Computed values

Crystal  Symmetry  System  Functional  Remark  Result
GdTe2  P4/nmm  -1% uniaxial strain along [001]  DFT-HSE06  doubtful  density of states within about 0.2 eV of the Fermi level 0.150 states/eV per atom
PtAsP  P2₁3, cubic  -  DFT-r2SCAN  -  volume 16.8 Å³ per atom
NiAl₅  P4/mmm, tetragonal  -  DFT-r2SCAN  -  interband ε2 (0.5 eV) 131; interband ε2 (0.75 eV) 134; interband ε2 (1 eV) 83; interband ε2 (1.25 eV) 64; interband ε2 (1.5 eV) 50; interband ε2 (2 eV) 40
zincblende aluminium phosphide  F4̄3m, cubic  Ni_Al defect  the study of a defect (r²SCAN, along one configuration coordinate)  -  width of the defect's emission band at half its height, at 300 K 0.26 eV; defect's Huang-Rhys factor 5.3
Ta₅W₄Al  P4/mmm, tetragonal  -  DFT-r2SCAN  -  nearest neighbours (Ta–W) 2.74 Å; nearest neighbours (Ta–Al) 2.79 Å
Nb3Mo  P4/mmm  -  DFT-r2SCAN  -  unscreened plasma energy of free electrons 8.46 eV; least unscreened plasma energy over polarisations 8.39 eV; lowest plasmon 10.89 eV; plasmonic quality −ε1/ε2 at 633 nm 0.10; sunlight absorbed by an opaque piece 31 %; daylight through a 10 nm film 17 %
C₁₀H₉N₃  P1̄, triclinic  -  r²SCAN+rVV10  -  mean Bader charge (C) 0.32 e; mean Bader charge (H) 0.08 e; mean Bader charge (N) -1.29 e
ordered Hf₀.₂₅Ti₀.₇₅O₂  P1̄, triclinic  Cl_O defect, 2i site at (0.42, 0.63, 0.65)  DFT-HSE06  further charges may be stable  transition level above valence band (+1/0) 3.37 eV; transition level below conduction band (+1/0) 0.69 eV
La₅NiPb₃  P6₃/mcm, hexagonal  -  DFT-r2SCAN  -  net moment 0.08 μB per atom
CaRh₂Si₂  I4/mmm, tetragonal  -  HSE06 + spin-orbit coupling  -  undoped Seebeck coefficient (a, 300 K) 1 μV/K; undoped Seebeck coefficient (a, 600 K) 1 μV/K; undoped Seebeck coefficient (a, 900 K) 2 μV/K; undoped Seebeck coefficient (c, 300 K) 1 μV/K; undoped Seebeck coefficient (c, 600 K) 2 μV/K; undoped Seebeck coefficient (c, 900 K) 3 μV/K
M-type holmium tantalate  -  -  DFT-r2SCAN  -  bulk over shear modulus 2.14; longitudinal sound speed 5.44 km/s; transverse sound speed 2.92 km/s; mean sound speed 3.26 km/s; Debye temperature 423 K; minimum lattice thermal conductivity 1.2 W/(m K)
BaIr₂P₂  C2/c, monoclinic  -  DFT-r2SCAN  -  plasma frequency 2.32 eV; rms Fermi velocity 4.00 ×10⁵ m/s; resistivity times mean free path 38.1 ×10⁻¹⁶ Ω m²; lowest plasma frequency 1.89 eV; highest plasma frequency 2.89 eV; resistivity times mean free path along best axis 25.0 ×10⁻¹⁶ Ω m²
Cs₂Hg₃Ge₂S₈  P1̄, triclinic  -  r²SCAN+rVV10  -  elastic constant (C44) 9.3 GPa; elastic constant (C55) 9.7 GPa; elastic constant (C66) 9.2 GPa; elastic constant (C14) 0.4 GPa; elastic constant (C15) -3.9 GPa; elastic constant (C16) 1.1 GPa
MnCoO₄  P2₁, monoclinic  -  DFT (LDA)  doubtful  net moment 0.33 μB per atom
TiN(001) on YTaO4(−111) (M′-fergusonite structure)  -  -  r²SCAN+rVV10 with HSE06 band edges  -  electron barrier 1.00 eV
amorphous In66Ga34 oxide  -  -  r²SCAN+rVV10  a learned potential made the glass  density 6.40 g/cm³